First-principles data

crystal  space group  system  functional  remark  result  expt.
Cs3In3As2  R-3m, #166  -  PET-MAD-S 1.6 (machine-learned potential)  -  single-crystal elastic constant C11 34.66 GPa; single-crystal elastic constant C12 26.18 GPa; single-crystal elastic constant C13 12.63 GPa; single-crystal elastic constant C33 39.45 GPa; single-crystal elastic constant C44 -0.25 GPa  -
NdTaO4  P2/c  -  the Bethe-Salpeter equation (on r2SCAN's bands)  -  lowest singlet exciton binding energy from the Bethe–Salpeter equation 1.188 eV; energy offset ΔE of the lowest optically bright exciton from the lowest singlet state 472 meV; splitting between the lowest singlet and the first non-dark singlet 0.000 meV; total oscillator strength of the lowest bright exciton 1.24 per nm³; oscillator strength of the first bright exciton along its strongest polarization direction 3.7 per nm³; ΔE_ST 174.5 meV  -
MnPt2O6  P-31m, #162  -  r²SCAN  -  mean combined spin moment of each Mn atom and the polarization it induces 3 μ_B  -
BaHfSe2S  P4/mmm, #123  -  r2SCAN+rVV10  -  V_zz(Ba) -0.49 ×10²¹ V/m²; EFG asymmetry parameter η at the Ba site 0.00; size of the Ba NMR quadrupolar coupling C_Q 2.78 MHz; highest zero-field quadrupole resonance frequency of the Ba nuclei 1.39 MHz; V_zz(Hf) -14.4 ×10²¹ V/m²; EFG asymmetry parameter η at the Hf site 0.00  -
WPt5  P-62m, #189  at 3 GPa  HSE06  -  lowest zone-center optical phonon frequency (negative if imaginary) 72.83 cm⁻¹  -
La2NiCuO6  -  (11-20)-oriented slab, about 11 Å thick  LDA  -  work function φ 6.12 eV  -
LiCd2In5As4Te4  P-42_1m, #113  neutral vacant Cd site (Va_{Cd})  r²SCAN  -  net magnetic moment of the vacancy supercell relative to the pristine supercell 0.00 μ_B  -
Ag7MgF12  R-3, #148  -  r²SCAN  -  net spin moment 0.15 Bohr magnetons per atom  -
YCuO3  Pnma, #62  (111) face  r²SCAN  may be polar  specific surface energy 1.39 J m⁻²  -
B7P2As3Sb2  R3m  -  HSE06  -  effective mass of electrons 0.31 m0  -
Sr2AuZn  R3m, #160  -  HSEsol  -  electronic density of states near the Fermi level (within about 0.2 eV) 0.610 states/eV per atom; average band velocity magnitude at E_F 5.780 10⁵ m/s  -
La4SnSeS2  P2/m, #10  -  r2SCAN+rVV10  -  V_zz(Sn) 0.97 ×10²¹ V/m²; EFG asymmetry parameter η at the Sn site 0.49; V_zz(Se) -2.91 ×10²¹ V/m²; EFG asymmetry parameter η at the Se site 0.62  -
CdSnSBr2  Cmcm  -  r2SCAN+rVV10  -  energy above the hull (EAH) 0.0 meV atom⁻¹; energy of cohesion 3.01 eV/atom; mass density 5.19 g/cc; formation energy per atom including spin-orbit coupling -0.835 eV/atom  CdSnSBr2 (orthorhombic): density = 5.227 g/cm³ (calculated from X-ray cell)
Pd5In3  Pbam, #55  -  r²SCAN  metallic, and in good metals electrons carry most of the heat  B/G 4.06; longitudinal sound velocity v_L 4.19 km/s; sound velocity v_T (shear mode) 1.80 km/s; average sound velocity 2.04 km/s; θ_D 237 K; κ_L,min 0.66 W/mK  -
SrFe2Se6  P-31m, #162  -  MS0  -  electronic density of states near the Fermi level (within about 0.2 eV) 0.362 states/eV per atom; spin polarisation near the Fermi level -28.40 %; largest local magnetic moment (spin contribution) 1.991 μ_B  -
CaTlO6I  P312, #149  on the lattice of BaTlO6I  HSE06  -  calculated lowest direct bandgap 2.873 eV  -
K4TcO5  I4, #79  -  HSE06  -  maximum absolute local magnetic moment on Tc (atomic-sphere integration) 0.47 μ_B  -
AuGe2S2  C2/m  -  r2SCAN+rVV10  elastically unstable  mass density 6.42 g/cc  -
P6/mmm NbAu2(10-10) on Fm-3m Cs2ZrCl6(111)  -  -  r2SCAN+rVV10  this method failed a lab check: work of separation  work of separation (WoS) 0.72 J m⁻²  -
BaSrMgS3  Pnma, #62  -  r2SCAN+rVV10  -  c_v at 298 K 0.400 J g⁻¹ K⁻¹  -
GdSbI6  C2, #5  -  r2SCAN+rVV10  -  net spin moment 0.88 Bohr magnetons per atom  -
LaPtCu4  F-43m, #216  -  r²SCAN  -  electronic density of states near the Fermi level (within about 0.2 eV) 0.531 states/eV per atom; ħω_p (directional average) 4.197 eV; mean ρ_0 × λ over crystal directions 12.61 10⁻¹⁶ Ω m²  -
Fe3AlInSi3  P-1, #2  -  r²SCAN  -  volume 12.8 Å³/atom  -
SmPdGe  Pnma, #62  (201) face  r²SCAN  -  work function φ 3.37 eV  -
GdMn0.75Ti0.25O3  Pnma, #62  random solid solution  r2SCAN+U  -  average magnitude of the local Gd spin moment (atomic spheres) 6.85 μ_B; average magnitude of the local Mn spin moment (atomic spheres) 3.64 μ_B; average magnitude of the local Ti spin moment (atomic spheres) 0.06 μ_B  -
Ti8In4CN3  P-3m1, #164  -  r²SCAN  -  Drude plasma frequency 2.81 eV; r.m.s. Fermi speed 2.80 ×10⁵ m/s; bulk resistivity × electron mean free path 21.3 ×10⁻¹⁶ Ω m²; smallest principal plasma frequency 1.89 eV; Drude plasma energy (maximum over directions) 3.17 eV; electrical resistivity times electron mean free path (ρ·λ) for transport along the best axis 16.1 ×10⁻¹⁶ Ω m²  -
Cu2CdSnTe4  I-42m  Li on Cd's site  r2SCAN+rVV10 with HSE06 band edges  -  ε(0/-) − E_v 0.04 eV; E_c − ε(0/-) 0.67 eV  -
La6Sn3O2  I4/mmm, #139  +0.8% biaxial strain in the (001) plane  MACE-MPA-0 (machine-learned potential)  -  strain-induced change in total energy 1.131 meV atom⁻¹; average in-plane normal stress (+ tensile, − compressive) 0.765 GPa  -
RbCaIBr2  P4mm, #99  -  r2SCAN+rVV10  -  V_zz(Br) 8.22 ×10²¹ V/m²; EFG asymmetry parameter η at the Br site 0.06; size of the Br NMR quadrupolar coupling C_Q 61.3 MHz; highest zero-field quadrupole resonance frequency of the Br nuclei 30.7 MHz  -
Cs3IBr  P2_1/m, #11  -  r2SCAN+rVV10  -  net spin magnetisation including spin-orbit coupling 0.41 μB per formula unit  -
LiTl2CuCl4  Fddd, #70  -  r2SCAN+rVV10  -  size of the Cl NMR quadrupolar coupling C_Q 13.4 MHz; highest zero-field quadrupole resonance frequency of the Cl nuclei 6.79 MHz  -
Cs2PdI2Cl4  I4/mmm, #139  -  r2SCAN+rVV10  -  energy above the hull (EAH) 0.0 meV atom⁻¹; energy of cohesion 2.94 eV/atom; mass density 4.43 g/cc; formation energy per atom including spin-orbit coupling -1.363 eV/atom  -